First-principles data

Crystal, Method, Remark, Result
Ni/AlGaN2(000-1) Schottky junction, r²SCAN with HSE06 band edges, this method failed its lab check, φBn 2.25 eV; φBp 1.93 eV
V5Si3/SiGe(110) Schottky junction, r²SCAN with HSE06 band edges, -, φBn 0.65 eV; φBp 0.39 eV
W(110)/HfO2(001) (tetragonal zirconia structure), r²SCAN+rVV10 with HSE06 band edges, -, φBn 2.10 eV
rhombohedral LiPb(01-12) on cubic ScNiSb(110), r²SCAN+rVV10 with HSE06 band edges, this method failed a lab check: a barrier's change between two metals on one substrate, φBn 0.29 eV; φBp 0.07 eV
rhombohedral Pd20Te7(01-12) on tetragonal BaTiO3(100), r²SCAN+rVV10 with HSE06 band edges, this method failed a lab check: a barrier's change between two metals on one substrate, φBn 0.36 eV; φBp 2.92 eV
single-layer α-In2Se3 (tetrahedral In down) in contact with Pb(110), r²SCAN+rVV10 with HSE06 band edges, "this method failed a lab check: a barrier's change between two contacts, against spectra", φBn 0.17 eV; φBp 1.367 eV
orthorhombic AuSn4(001) on cubic Si(111), r²SCAN+rVV10 with HSE06 band edges, this method failed a lab check: a barrier's change between two metals on one substrate, φBn 0.75 eV; φBp 0.37 eV
Pnma TiSi(110) on P21/m Zn3Mo2O9(001), r²SCAN+rVV10 with HSE06 band edges, this method failed a lab check: a barrier's change between two metals on one substrate, φBn 1.42 eV; φBp 2.98 eV
P-6m2 NbN(10-10) on F-43m ErNiSb(110), r²SCAN+rVV10 with HSE06 band edges, this method failed a lab check: a barrier's change between two metals on one substrate; 4f levels left out, φBn 0.21 eV; φBp 0.19 eV
"tetragonal TiAl(101) on orthorhombic Si2N2O(010), lattice match 2", r²SCAN+rVV10 with HSE06 band edges, this method failed a lab check: a barrier's change between two metals on one substrate, φBn 3.25 eV; φBp 3.40 eV
hexagonal NbSi2(0001) on trigonal CaO2H2(0001), r²SCAN+rVV10 with HSE06 band edges, this method failed a lab check: a barrier's change between two metals on one substrate, φBn 1.50 eV; φBp 4.64 eV
bcc Ta(110) on monoclinic BiScO3(010), r²SCAN+rVV10 with HSE06 band edges, this method failed a lab check: a barrier's change between two metals on one substrate, φBn 0.801 eV; φBp 2.79 eV